| formula | space group | theory | remark | result |
|---|---|---|---|---|
| AuSi7O16 | C2 | r2SCAN | the magnetic order is undecided | magnetic moment 1.00 μB per formula unit |
| Co2MnTe6 | C2/m | r2SCAN+rVV10 | - | net moment 2.76 μB/formula unit |
| Y4Co3Zn | Pmm2 | PBEsol | other calculations of this phase find no net moment | magnetic moment 1.17 μB/formula unit |
| CaMnC | P4/nmm | r2SCAN | - | net moment per formula unit 0.00 μB |
| KNa3Ba2O4 | Cmme | r2SCAN | - | net magnetisation 0.00 μB per formula unit |
| Sc3PbC | Pm-3m | PBE | - | magnetic moment per formula unit 0.00 μB |
| Cr6B | Cmcm | r2SCAN | - | net magnetic moment 0.00 μB per formula unit |
| Mn2C | Pnnm | r2SCAN | - | net magnetic moment 5.30 μB/formula unit |
| Sr7Sn3O2 | Cmmm | r2SCAN | - | magnetic moment per formula unit 0.00 μB |
| YAgIn2 | I4/mmm | r2SCAN+rVV10 | - | magnetic moment 0.00 μB per formula unit |
| SrAs2 | P2_1/m | r2SCAN+rVV10 | - | magnetic moment 0.00 μB per formula unit |
| matlockite-type praseodymium oxychloride | - | r2SCAN+rVV10 | 4f moments left out | total magnetization per formula unit 0.00 Bohr magnetons |
| FeCoPdNi | Pmmm | PBEsol | another spin order may be lower | total spin moment per formula unit 5.47 μB |
| V2MnB2 | P4/mbm | r2SCAN | - | total magnetic moment per formula unit 0.00 μB |
| Mn6Mg2CN | P4/mmm | PBE | - | total magnetic moment 9.88 μB per formula unit |
| K4Cu4AlF15 | P21/m | r2SCAN | - | magnetic moment 0.00 μB per formula unit |
| SrLa3Mn4Sn4 | P4/nmm | r2SCAN | - | net magnetic moment 0.00 μB per formula unit |
| Fe3Rh12Ir | P4/mmm | r2SCAN | - | magnetic moment per formula unit 4.03 μB |
| Ta3C | C2/m | r2SCAN | - | net moment 0.00 μB/formula unit |
| MnIrSn | F-43m | r2SCAN+rVV10 | in its own antiferromagnetic order | net moment per formula unit 0.00 μB |
| Mn2FeC6As6 | P-31m | HSE06 | another spin order may be lower | net moment per formula unit 10.00 μB |
| Sn6I5Cl7 | Pmn2_1 | rev-vdW-DF2 | - | total magnetization per formula unit 0.00 Bohr magnetons |
| Ni2Cu | C2/c | r2SCAN+rVV10 | another spin order may be lower | total magnetic moment per formula unit 1.19 μB |
| LiMoP2O7 | P1 | r2SCAN+U | the magnetic order is undecided | total magnetic moment 3.00 μB per formula unit |